| Compound | Space group | System | Method | Remark | Electrical resistivity at 300 K [uOhm cm] | experiment |
|---|---|---|---|---|---|---|
| AlIrAgCu | P3m1 | - | PBEsol | - | 11 | - |
| L12 scandium trialuminide | - | -3% biaxial strain in the (110) plane | PBEsol | - | 6 | - |
| Ta | Im-3m | - | r²SCAN | - | 14 | resistivity = 13.5 μΩ cm (bulk) |
| D022 niobium trialuminide | - | at 15 GPa | PBEsol | doubtful | 13 | - |
| dhcp metallic silver | - | started as P63/mmc | PBEsol | - | 2 | Ag (fcc, Fm-3m): resistivity = 1.6 μΩ cm (293 K) |
| LiY₂Ga₃ | No. 156 | - | PBEsol | - | 43 | - |
| NaPdH₃ | No. 221 | - | PBEsol | - | 2 | - |
| Mo | Im-3m | - | r²SCAN | - | 5 | resistivity = 5 μΩ cm (bcc, 298 K) |
| LaAu2 | P6/mmm | - | r²SCAN | - | 32 | - |
| TaMo₃N₄ | No. 187 | - | PBEsol | - | 33 | - |
| δ′-niobium(III) nitride | - | +1% biaxial strain in the (0001) plane | r²SCAN | - | 18 | unstrained NbN (phase not stated): resistivity = 78 μΩ cm |
| WVC₂ | No. 187 | - | PBEsol | - | 13 | - |
| B2 SrCd | - | - | r²SCAN | - | 19 | - |
| CoAgAl3 | P3m1 | - | PBEsol | - | 8 | - |
| RbAlSi | No. 129 | - | r²SCAN | - | 82 | - |
| Li₂NiH₄ | No. 123 | - | PBEsol | - | 6 | - |